Calculations on Ba1 Cd2 Li3 P3 [No. 160] with r²SCAN+rVV10 yield a volume of 20 Å³/atom.

Calculations on N1 Ru1 Ta1 [No. 129] with vdW-DF yield a density of states within about 0.2 eV of the Fermi level of 0.666 states/eV per atom.

With r²SCAN, we obtain for Co1 Si1 Ta1 [No. 189] (nonmagnetic calculation) a formation energy of -0.6 eV/atom.

With a constant relaxation time in r²SCAN with spin-orbit coupling, we obtain for kesterite Cu2ZnGeTe4 a Seebeck coefficient without doping at 600 K of -14 μV/K, a Seebeck coefficient with 10²⁰ electrons per cm³ at 600 K from the bands alone of -87 μV/K and a Seebeck coefficient with 10²⁰ holes per cm³ at 600 K from the bands alone of 87 μV/K.